{"formula": "ZnAl2O4 spinel", "xc": "RPBE", "remark": "of the electrons alone, at long wavelengths", "index of refraction (n)": 1.87, "linear birefringence": 0.000, "measured": "refractive index = 1.798 (gahnite, single crystal, at 589 nm, nearly pure natural gemstone)"}
{"formula": "chalcopyrite CuGaS2", "xc": "RPBE", "remark": "of the electrons alone, at long wavelengths", "index of refraction (n)": 2.97, "linear birefringence": 0.00915, "measured": "refractive index = 2.67 (chalcopyrite), size of the birefringence = 0.0057 (ne < no)"}
{"formula": "tremolite (Ca2Mg5Si8O22(OH)2)", "xc": "B3LYP", "remark": "of the electrons alone, at long wavelengths", "index of refraction (n)": 1.59, "linear birefringence": 0.0294, "measured": "refractive index = 1.622 (tremolite, single crystal, at 589 nm, mean of the principal indices), size of the birefringence = 0.027 (tremolite, at 589 nm, mean birefringence)"}
{"formula": "MgNb2O6", "sg": "Pbcn", "xc": "HSE06+D3", "remark": "of the electrons alone, at long wavelengths", "index of refraction (n)": 2.07, "linear birefringence": 0.170}
{"formula": "ScV2O6", "sg": "Cm", "xc": "HSE06, on the structure from r2SCAN+U, of the electrons alone, at long wavelengths", "index of refraction (n)": 2.251, "linear birefringence": 0.258}
{"formula": "Te2SO7", "sg": "Pmn2_1, #31", "xc": "r2SCAN, of the electrons alone, at long wavelengths", "index of refraction (n)": 1.929, "linear birefringence": 0.030}